Q: What does DFT (r2SCAN) give for VNb3S6 [P6322]?
A: The percentage change in lattice constant a for a volume change of 1% is 0.28 and the percent expansion of the c axis for 1% volume expansion is 0.43.

Task: estimate the DFT (r2SCAN) result for Au4YCs [P6/mmm].
Answer: atomic volume 28.2 Å3/atom

Q: What does DFT (r2SCAN) give for Al7Ag2YLa2 [R-3m]?
A: The shear modulus μ is 51.0 GPa, the elastic modulus (E) is 127 GPa, the Poisson's coefficient ν is 0.24, the theoretical density is 5.19 g/cm3, the bulk modulus is 81.3 GPa and the universal elastic anisotropy index is 0.06.

Task: estimate the hybrid DFT (HSE06) result for a-Si-Mg-O-N (cation ratio Si:Mg = 81:19, N/(N+O) = 0.18) (remark: a learned potential made the glass).
Answer: calculated electronic gap counting tail states 4.857 eV

Task: estimate the DFT (r2SCAN) result for AlYTe3 [P21/m] (remark: doubtful).
Answer: hole effective mass (harmonic mean over directions) 0.531 m_0

Q: What does phonons alone in r2SCAN, at 300 K give for alpha-LaC2?
A: The r2SCAN electron mean free path at room temperature, including any spin-orbit correction is 8.5 nm and the phonon-limited electrical resistivity at room temperature is 16.03 uOhm cm.

Task: estimate the G₀W₀@r2SCAN, before the exciton result for LiNbO3-type ZnSnO3 [R3c].
Answer: calculated fundamental gap from G0W0 without electron–hole interaction 3.57 eV

Task: estimate the r2SCAN with spin–orbit coupling result for MnCs2F5 [P4/mmm].
Answer: m_orb(Mn) for M ∥ c -0.026 Bohr magnetons

Q: What does DFT (r2SCAN) give for Y2Zn5Ga3 [P-4m2]?
A: The average Bader volume of Y is 16.7 Å³, the average Bader volume of Zn is 17.4 Å³ and the average Bader volume of Ga is 19.6 Å³.

Task: estimate the r2SCAN with HSE06 band edges result for interstitial Ta in Li5TaO5 [C2/m] (remark: further charges may be stable).
Answer: E(4+/3+) - E_VBM 3.50 eV, E_CBM - E(4+/3+) 1.86 eV, E(3+/2+) - E_VBM 4.25 eV and E_CBM - E(3+/2+) 1.11 eV

Q: What does DFT-PBEsol give for Au2CuLa [I4/mmm]?
A: The lowest optical phonon frequency at Γ (imaginary shown as negative) is 54.60 cm^-1.

Q: What does r2SCAN+rVV10 give for PtNiBa2 [R3m]?
A: The Ba 5d partial density of states at the Fermi level per eV per Ba atom is 0.45, the Ni 3d partial density of states at the Fermi level per eV per Ni atom is 0.35 and the Pt 5d partial density of states at the Fermi level per eV per Pt atom is 0.14.